r2SCAN meta-GGA gives Cu (copper) a unit-cell volume (4 atoms) of 45.78 Å³ and a volume per atom of 11.45 Å³.
r2SCAN meta-GGA predicts that Cr2Cu5Ga3 [P4/mmm] has a conventional cell volume of 130.7 Å³ and a number of formula units Z of 1.
rVV10 predicts that tetragonal FeWO4Cl [No. 129] (remark: not the ground state) has a conventional cell volume (Z = 2) of 243.9 Å³ and a volume per atom of 17.42 Å³.
DFT (PBEsol) predicts that tetragonal TiNbMn2 [No. 123] has a volume of the conventional unit cell of 53.20 Å³ and a number of atoms in the cell of 4.
r2SCAN meta-GGA gives orthorhombic Nb5MoInSn [No. 25] a unit cell volume (8 atoms) of 146.2 Å³.
HSE06 hybrid DFT gives triclinic AgLiCdSiSe2S2 [No. 1] a unit-cell volume (Z = 1) of 184.4 Å³ and a volume per atom of 23.05 Å³.
DFT (PBEsol) predicts that trigonal Y3ScIn4Al4N12 [No. 156] has a unit-cell volume (24 atoms) of 275.8 Å³.
DFT (PBE) predicts that orthorhombic Zr2Nb3CN4 [No. 71] has a unit-cell volume (20 atoms) of 229.2 Å³.